Simulation summary

diffusion Monte Carlo on cohesion (with LDA's fixed nodes, against r2SCAN) predicts that SrCaMgSi2O7 in P2_1 has a DMC correction to the cohesive energy of -0.02 eV/atom.

diffusion Monte Carlo on cohesion (with LDA's fixed nodes, against r2SCAN) predicts that Ba4N2HBr in R-3m has a DMC correction to the cohesive energy of -0.02 eV/atom.

diffusion Monte Carlo on cohesion (with LDA's fixed nodes, against r2SCAN+rVV10) gives Ca3NBr3 in P2_1/m a DMC correction to the cohesive energy of -0.20 eV/atom.

diffusion Monte Carlo on cohesion (with LDA's fixed nodes, against r2SCAN) predicts that cubic antiperovskite Mg3AsN has a DMC correction to the cohesive energy of -0.13 eV/atom.